* InGa$_3$N$_4$ [P-43m, cubic], gallium vacancy, in equilibrium with the phases into which the crystal would decompose: r2SCAN with HSE06 band edges (remark: further charges may be stable) defect formation enthalpy with the Fermi energy at midgap 6.00 eV
* GaSb, antimony-site tellurium, in the growth that favours it most: r2SCAN+rVV10 with HSE06 band edges (remark: further charges may be stable) defect formation enthalpy with the Fermi energy at midgap 0.58 eV
* LaBi$_3$Se$_6$ [P2$_1$/m, monoclinic], bismuth interstitial, in the growth that favours it most: r2SCAN+rVV10 with HSE06 band edges (remark: further charges may be stable) defect formation enthalpy with the Fermi energy at midgap 0.92 eV
* In$_3$GaO$_6$ [R-3, rhombohedral], gallium-site magnesium, site 3a at 0 0 0, in the growth that favours it most: r2SCAN with HSE06 band edges defect formation enthalpy with the Fermi energy at midgap 1.58 eV
* Zn$_3$(AsO$_4$)$_2$ [P2$_1$/c, monoclinic], oxygen-site fluorine, site 4e at 0.28 0.64 0.47, in the growth that favours it most: r2SCAN with HSE06 band edges defect formation enthalpy with the Fermi energy at midgap 0.59 eV
* WMoTe$_2$Se$_2$ [P-6m2, hexagonal], tungsten-site niobium, in the growth that favours it most: r2SCAN+rVV10 with HSE06 band edges defect formation enthalpy with the Fermi energy at midgap -0.54 eV
* Y$_3$ScO$_6$ [Cmc2$_1$, orthorhombic], yttrium vacancy, site 8b at 0.2 0.39 0.05, in the growth that favours it most: r2SCAN with HSE06 band edges defect formation enthalpy with the Fermi energy at midgap 2.02 eV
* Cd4TeSeS2 [I-42m], interstitial H, in the growth that favours it most: r2SCAN+rVV10 with HSE06 band edges defect formation enthalpy with the Fermi energy at midgap 1.12 eV
* Cu$_2$CdSiTe$_2$Se$_2$ [Fmm2, orthorhombic], hydrogen interstitial, in the growth that favours it most: r2SCAN+rVV10 with HSE06 band edges defect formation enthalpy with the Fermi energy at midgap 1.67 eV
* Bi6MgO8(SO4)2 [C2], Pb on Bi's site, site 4c at 0.15 0.51 0.65, in the growth that favours it most: r2SCAN with HSE06 band edges (remark: further charges may be stable) defect formation enthalpy with the Fermi energy at midgap 0.14 eV
* scheelite-type LuVO$_4$ [I4$_1$/a, tetragonal], lutetium-site samarium, in the growth that favours it most: r2SCAN with HSE06 band edges (remark: further charges may be stable) defect formation enthalpy with the Fermi energy at midgap 0.34 eV
* orthorhombic Y$_2$TiO$_5$ [Pnma, orthorhombic], yttrium-site zirconium, site 4c at 0.14 0.25 0.56, in the growth that favours it most: r2SCAN with HSE06 band edges (remark: further charges may be stable) defect formation enthalpy with the Fermi energy at midgap -1.07 eV